At the r2SCAN+rVV10 with HSE06 band edges level, Cl on S's site in orthorhombic GeS (Pnma) (in the growth that favours it most) shows an E_f(q = +1, E_F = E_VBM) of 0.07 eV and an E_f(q = -1, E_F = E_VBM) of 2.77 eV.
At the r2SCAN level, rhombohedral BaHf(BO₃)₂ (R-3c) shows a √⟨u²⟩ per Cartesian component for Ba at 0 K of 0.040 Å, a √⟨u²⟩ per Cartesian component for Hf at 0 K of 0.030 Å, a √⟨u²⟩ per Cartesian component for B at 0 K of 0.053 Å and a √⟨u²⟩ per Cartesian component for O at 0 K of 0.062 Å.
At the PBEsol level, tetragonal MgGa₂GeN₄ (I-42m) shows an elastic Debye temperature θ_D of 619.5 K.
According to r2SCAN, orthorhombic KPrF₄ (Pnma) (at 600 K) has a frequency at 50% cumulative lattice thermal conductivity of 55 cm^-1 and a frequency at 90% cumulative lattice thermal conductivity of 144 cm^-1.
At the r2SCAN level, tetragonal ordered Mg₀.₉₃₇₅Zn₀.₀₆₂₅O (P4/mmm) (at 300 K) shows a median MFP of heat-carrying phonons of 88 nm, a median velocity of the phonons responsible for heat conduction of 5.5 km/s and a median lifetime of the phonons responsible for heat conduction of 12 ps.
At the r2SCAN+rVV10 level, I-42d SiO2(001) on F-43m GaAs(100) shows a shortest nearest-neighbor distance across the interface of 1.85 Å.
At the HSE06 level, monoclinic Sr₂ZnSbP (P2₁/m) shows a computed band gap of 1.0 eV.
At the PBEsol level, TiNbNi2Zn2 (P-3m1) (+1% uniaxial strain along [1-100]) shows a lowest Γ-point phonon frequency excluding acoustic modes (imaginary reported as negative) of 104.5 cm^-1.